r2SCAN gives LiLaAg2P2 [P-3m1] a magnetic moment of 0.00 μB/formula unit.